DFT results

[MACE-MPA-0 (machine-learned potential)] monoclinic lead selenide Pb5Se6 [C2/m]: volume of the unit cell (22 atoms) = 673.9 Å³
[DFT (r2SCAN)] Ti3IrO [I4/mcm]: volume of the unit cell = 268.8 Å³, number of formula units Z = 4, volume per atom = 13.44 Å³
[DFT (r2SCAN)] 6H-silicon carbide [P63mc]: volume of the unit cell (12 atoms) = 124.7 Å³
[DFT (r2SCAN)] orthorhombic Ag3SbS4 [Pmn21]: volume of the unit cell (Z = 2) = 387.4 Å³
[DFT (r2SCAN)] Lu2Y2FeCo3C4 [P-4m2]: volume of the unit cell = 357.6 Å³, number of atoms in the cell = 24, volume per atom = 14.90 Å³
[DFT (r2SCAN)] orthorhombic Ag4Al3 intermetallic [Immm]: volume of the unit cell (Z = 2) = 228.9 Å³
[HISS] BaAgBi [P63/mmc]: volume of the unit cell = 200.9 Å³, number of atoms in the cell = 6
[DFT (r2SCAN)] cubic barium titanium rhenium oxide Ba2TiReO6 [Fm-3m]: volume of the unit cell (Z = 4) = 518.4 Å³
[DFT (PBEsol)] cubic Li2AgAu intermetallic [Fm-3m]: volume of the unit cell = 237.1 Å³, number of atoms in the cell = 16
[DFT (PBE)] TaMoN2 [P63/mmc]: volume of the unit cell (8 atoms) = 84.16 Å³
[DFT (PBE)] monoclinic Zn3HgS3Se [Pm]: volume of the unit cell (8 atoms) = 178.0 Å³
[HSE06+D3] MgAl2Se4 [R-3m]: volume of the unit cell (hexagonal axes, Z = 3) = 481.7 Å³, volume per atom = 22.94 Å³
[DFT (r2SCAN)] monoclinic sodium bromide NaBr2 [C2/m]: volume of the unit cell (Z = 4) = 367.3 Å³
[MACE-MPA-0 (machine-learned potential)] epsilon-triiron nitride: volume of the unit cell (Z = 2) = 81.86 Å³, volume per atom = 10.23 Å³
[hybrid DFT (HSE06)] tetragonal lithium iridium oxide Li4IrO4 [I4/m] (remark: not the ground state): volume of the unit cell (18 atoms) = 188.8 Å³
[rVV10] monoclinic Sn2GeS2Se4 [C2/m]: volume of the unit cell = 443.0 Å³, number of formula units Z = 2, volume per atom = 24.61 Å³